[PBE+U] VCdCsF6 (space group Imma): unit cell volume (Z = 4) = 666.4 Å³